Sr2LaRuO6 in #148 by PBE0 (remark: not the ground state) => unit cell volume (hexagonal axes, Z = 3) 439.8 Å³
Y3Ru2Ga3 in #63 by r2SCAN => conventional cell volume (32 atoms) 647.7 Å³
cubic RbPbBr3 in Pm-3m by LDA => unit cell volume (5 atoms) 189.9 Å³
ZrRhNiCu in #47 by LDA => volume of the conventional unit cell 53.75 Å³, number of formula units Z 1, volume per atom 13.44 Å³
V8NiPd in Cmmm by r2SCAN+rVV10 => unit cell volume (Z = 2) 260.9 Å³
Ti6Fe7Al16 in #225 by r2SCAN => unit-cell volume (116 atoms) 1667 Å³
Lu2O3 in #12 by PBE0 => conventional cell volume 282.2 Å³, number of formula units Z 4, volume per atom 14.11 Å³
TiIr in #123 by TPSS => unit cell volume 29.69 Å³, number of formula units Z 1, volume per atom 14.84 Å³